Simulation summary

HSEsol run on 3C-SiC [F-43m], +1% biaxial strain in the (001) plane, other dimensions held finished: computed smallest direct gap = 5.655 eV; vs experiment: unstrained SiC (cubic, F-43m): smallest direct gap 6.0 eV (300 K)